Calculated properties

1. tetragonal Ag12ZnSn3 in P4/mmm, tetragonal: r²SCAN (remark: metallic, and in good metals electrons carry most of the heat) bulk modulus divided by modulus of rigidity 4.29, longitudinal wave velocity 3.50 km s⁻¹, speed of sound (transverse waves) 1.48 km s⁻¹, Debye-averaged speed of sound 1.67 km s⁻¹, Debye temperature 189 K, minimal lattice thermal conductivity (k_min) 0.52 W/(m K)
2. orthorhombic Rb2S2 in Immm, orthorhombic: HSE calculated direct gap E_g^dir 2.96 eV, calculated energy gap including spin-orbit interaction 2.75 eV
3. tetragonal FePdSi in P4/nmm, tetragonal: HSE calculated band-gap energy 0.00 eV
4. trigonal MgHf2P3 in P-3m1, trigonal: r²SCAN average Bader charge of Mg 1.68 e, average Bader charge of Hf 1.88 e, average Bader charge of P -1.81 e
5. rhombohedral ScTi6Sn4 in R-3m, rhombohedral: r²SCAN resistivity × MFP, worst axis 38.9 ×10⁻¹⁶ Ω m², degree of spin polarization of the current -26 %
6. rhombohedral Bi6O8S in R-3, rhombohedral: Boltzmann equation in the hybrid HSE06 average frequency-normalised phonon broadening at room temperature at the HSE06 level 9.2 %
7. triclinic Cs2Al2O(PO4)2 in P-1, triclinic, at 300 K: r²SCAN phonon thermal conductivity parallel to c 0.75 W/(m K)
8. tetragonal Ba4Sb2Te in I-42d, tetragonal: r2SCAN+rVV10 formation enthalpy -1.58 eV/atom
9. MoCr4Pt in F-43m: r²SCAN G-modulus 99.0 GPa, Young's modulus 256 GPa, Poisson's ratio (μ) 0.29, mass density 10.8 g/cm³, A_U 0.11
10. tetragonal MgMoPt2 in P4/mmm, tetragonal: r²SCAN L* (CIELAB colour) 81, CIE 1976 a* coordinate 3, b* 2, CIELAB chroma C* 3
11. tetragonal BaCuTeF in P4/nmm, tetragonal: r2SCAN with spin–orbit coupling (remark: The undoped crystal's own electrons and holes change the coefficient by 10 μV/K or more up to 10¹⁸ per cm³ at 900 K, and the second set's often at heavier doping and lower temperature too. Those values hang on the gap, and on giving electrons and holes the same relaxation time. r2SCAN usually makes a gap too narrow. HSE06 gives these bands a gap of 1.72 eV) intrinsic electrical conductivity in the a direction divided by the relaxation time at 600 K 0.00023 ×10¹⁸ per Ω m s, intrinsic electrical conductivity in the a direction divided by the relaxation time at 900 K 0.013 ×10¹⁸ per Ω m s, c-axis electrical conductivity per relaxation time σ/τ of the undoped material at 600 K 2.4e-05 ×10¹⁸ per Ω m s, c-axis electrical conductivity per relaxation time σ/τ of the undoped material at 900 K 0.0012 ×10¹⁸ per Ω m s
12. rhombohedral KNa2Hg3SbP in R3m, rhombohedral, on the lattice of KNa2Au3SbP: r²SCAN (remark: without LO-TO splitting) top zone-centre optical mode 253 cm^-1
13. monoclinic Co3NbO8 in Cc, monoclinic: HSE largest sphere-integrated Co moment magnitude 1.06 μ_B
14. orthorhombic HfO2 in Pca21, orthorhombic, S on the O site (S_O), site 4a at 0.13 0.43 0.36: r2SCAN with HSE06 band edges (remark: further charges may be stable) PL FWHM (300 K, electron capture, initial charge +2) 1.01 eV
15. triclinic Ba3La7Cr7Ti3O30 in P1, triclinic: r2SCAN+U G-modulus 100 GPa, Young's modulus 254 GPa
16. triclinic C16H8Br6IS12 in P-1, triclinic: r2SCAN+rVV10 electronic density of states N(E_F) with SO coupling 0.11 per eV per atom
17. (100)-oriented orthorhombic Sc3OsC4 surface in Immm, orthorhombic: r²SCAN work function Φ 3.61 eV
18. tetragonal CuBeO2 in P42/mmc, tetragonal: r2SCAN+U+rVV10 calculated direct gap E_g^dir 1.73 eV
19. monoclinic Cs3YAc2S6 in C2/m, monoclinic: r2SCAN+rVV10 Y–S nearest-neighbor distance 2.80 Å, Ac–S nearest-neighbor distance 2.99 Å, Cs–S nearest-neighbor distance 3.48 Å
20. N-Nb2O5, +3% biaxial strain in the (100) plane: HSE calculated band-gap energy 2.90 eV [measured: unstrained Nb2O5 (U3O8 type): band gap = 3.3 eV]
21. cubic NiPtCuIn in F-43m, cubic: r²SCAN absorptive part of the interband relative permittivity at 0.5 eV 30, absorptive part of the interband relative permittivity at 0.75 eV 15, absorptive part of the interband relative permittivity at 1 eV 18, absorptive part of the interband relative permittivity at 1.25 eV 18, absorptive part of the interband relative permittivity at 1.5 eV 14, absorptive part of the interband relative permittivity at 2 eV 17
22. VB2AsO8 in P-4: HSE calculated direct gap E_g^dir 4.71 eV
23. rhombohedral Ca2ZrSnO6 in R3, rhombohedral: r²SCAN average Bader volume of Ca 12.1 Å^3, average Bader volume of Zr 10.0 Å^3, average Bader volume of Sn 9.8 Å^3, average Bader volume of O 14.2 Å^3
24. cubic Sr2RuAlO6 in Fm-3m, cubic: PBEsol+SOC (remark: not the ground state) calculated band-gap energy 0.00 eV